First-principles data

| compound | space group | functional | average of the 4 shortest interatomic distances from the Pb site [angstrom] |
|---|---|---|---|
| SnGe4Pb | P2_1, #4 | r²SCAN | 2.732 |